Calculations on LaRh$_{2}$Ga$_{2}$ in P4/nmm with DFT (r2SCAN) yield a L* value of 79, an a* coordinate in CIELAB color space of -3, a b* of 1 and a CIELAB chroma of 3.
Calculations on Y3Co2Si7 in Cmmm with DFT (r2SCAN) yield a L* value of 79, an a* coordinate in CIELAB color space of -2, a b* of 3 and a CIELAB chroma of 4.
Calculations on lutetium (Lu) in R-3m with DFT (r2SCAN) yield a L* value of 77, an a* coordinate in CIELAB color space of 1, a b* of 1 and a CIELAB chroma of 2.
Calculations on BaIn$_{6}$Ga$_{2}$ in P4/mmm with DFT (r2SCAN) yield a L* value of 90, an a* coordinate in CIELAB color space of -2, a b* of 2 and a CIELAB chroma of 2.
Calculations on TiWC2 in R-3m with DFT (r2SCAN) yield a L* value of 71, an a* coordinate in CIELAB color space of 3, a b* of 3 and a CIELAB chroma of 4.
With DFT (r2SCAN), we obtain for Tm$_{15}$S$_{22}$ in C2/m a L* value of 53, an a* coordinate in CIELAB color space of -1, a b* of -4 and a CIELAB chroma of 4.
With DFT (r2SCAN), we obtain for Zr$_{2}$CrIn in P4/mmm a L* value of 79, an a* coordinate in CIELAB color space of 0.00, a b* of 0.00 and a CIELAB chroma of 0.00.
With DFT (r2SCAN), we obtain for Cu$_{7}$Ag in Fm-3m a L* value of 86 and an a* coordinate in CIELAB color space of 1.
Calculations on Pd$_{3}$AuB in Amm2 with DFT (r2SCAN) yield a L* value of 78, an a* coordinate in CIELAB color space of 0.00, a b* of 7 and a CIELAB chroma of 7.
With DFT (r2SCAN), we obtain for SrLaCuGe3 in Fmmm a L* value of 73, an a* coordinate in CIELAB color space of -2, a b* of 0.00 and a CIELAB chroma of 2.
Calculations on CoIrGaAl in F-43m with DFT (r2SCAN) yield a L* value of 77, an a* coordinate in CIELAB color space of 2, a b* of 6 and a CIELAB chroma of 6.
With DFT (r2SCAN), we obtain for Ca$_{2}$PdCu$_{3}$Ga$_{4}$ in P-4m2 a L* value of 90, an a* coordinate in CIELAB color space of -2, a b* of 7 and a CIELAB chroma of 7.
With r2SCAN+rVV10, we obtain for BaCuSnP in P4/nmm a L* value of 72, an a* coordinate in CIELAB color space of 11, a b* of 14 and a CIELAB chroma of 18.
Calculations on Ti$_{3}$ZnN in Cmcm with DFT (r2SCAN) yield a L* value of 76, an a* coordinate in CIELAB color space of 3, a b* of 3 and a CIELAB chroma of 4.
Calculations on ZrGa$_{3}$ in I4/mmm with DFT (r2SCAN) yield a L* value of 79, an a* coordinate in CIELAB color space of -2, a b* of -4 and a CIELAB chroma of 4.
Calculations on FeGaAl in I4mm with DFT (r2SCAN) yield a L* value of 76, an a* coordinate in CIELAB color space of 3, a b* of -4 and a CIELAB chroma of 5.